Simulation summary

According to r2SCAN, MgZnGa6 in P4/mmm has an ε″ (interband, 0.5 eV) of 161, an ε″ (interband, 0.75 eV) of 161, an ε″ (interband, 1 eV) of 136, an ε″ (interband, 1.25 eV) of 76, an ε″ (interband, 1.5 eV) of 46 and an ε″ (interband, 2 eV) of 18.

According to r2SCAN, SmPd2Al3 in P6/mmm has an ε″ (interband, 3 eV) of 14 and an ε″ (interband, 5 eV) of 8.2.

According to r2SCAN, TiAu4Al in C2/m has an ε″ (interband, 3 eV) of 21 and an ε″ (interband, 5 eV) of 9.1.

At the r2SCAN level, La2HfCo in Pnma shows an ε″ (interband, 3 eV) of 13 and an ε″ (interband, 5 eV) of 5.9.

According to r2SCAN, Nb2GaSb3 in P-4m2 has an ε″ (interband, 0.5 eV) of 16, an ε″ (interband, 0.75 eV) of 24, an ε″ (interband, 1 eV) of 14, an ε″ (interband, 1.25 eV) of 13, an ε″ (interband, 1.5 eV) of 13 and an ε″ (interband, 2 eV) of 18.

According to r2SCAN, Y2Ir4AlSi3 in P-4m2 has an ε″ (interband, 3 eV) of 10 and an ε″ (interband, 5 eV) of 7.5.

According to r2SCAN, SrMgPtAg in R3m has an ε″ (interband, 0.5 eV) of 45, an ε″ (interband, 0.75 eV) of 32, an ε″ (interband, 1 eV) of 35, an ε″ (interband, 1.25 eV) of 28, an ε″ (interband, 1.5 eV) of 15 and an ε″ (interband, 2 eV) of 9.1.

At the r2SCAN level, ZrRuPtZn in F-43m shows an ε″ (interband, 0.5 eV) of 63, an ε″ (interband, 0.75 eV) of 53, an ε″ (interband, 1 eV) of 45, an ε″ (interband, 1.25 eV) of 41, an ε″ (interband, 1.5 eV) of 32 and an ε″ (interband, 2 eV) of 15.

At the r2SCAN level, Sr2Ag3Ga5 in P-4m2 shows an ε″ (interband, 3 eV) of 12 and an ε″ (interband, 5 eV) of 5.3.

At the r2SCAN level, Zr3RhIrIn3 in P-6 shows an ε″ (interband, 3 eV) of 16 and an ε″ (interband, 5 eV) of 10.

At the r2SCAN level, Fe2Co3Si in Cmmm shows an ε″ (interband, 0.5 eV) of 48, an ε″ (interband, 0.75 eV) of 28, an ε″ (interband, 1 eV) of 15, an ε″ (interband, 1.25 eV) of 15, an ε″ (interband, 1.5 eV) of 23 and an ε″ (interband, 2 eV) of 20.

According to r2SCAN, Pd2Cu2Au in C2/m has an ε″ (interband, 0.5 eV) of 52, an ε″ (interband, 0.75 eV) of 38, an ε″ (interband, 1 eV) of 36, an ε″ (interband, 1.25 eV) of 31, an ε″ (interband, 1.5 eV) of 25 and an ε″ (interband, 2 eV) of 16.

According to r2SCAN, Fe2NiAl in P4/mmm has an ε″ (interband, 3 eV) of 12 and an ε″ (interband, 5 eV) of 6.6.

According to r2SCAN, RhPt3Sn4 in P2/m has an ε″ (interband, 3 eV) of 9.9 and an ε″ (interband, 5 eV) of 9.6.

According to r2SCAN, Ni3N in P6322 has an ε″ (interband, 0.5 eV) of 59, an ε″ (interband, 0.75 eV) of 40, an ε″ (interband, 1 eV) of 30, an ε″ (interband, 1.25 eV) of 33, an ε″ (interband, 1.5 eV) of 25 and an ε″ (interband, 2 eV) of 21.

According to r2SCAN, ScMgCu2Ga2 in P-3m1 has an ε″ (interband, 3 eV) of 14 and an ε″ (interband, 5 eV) of 8.2.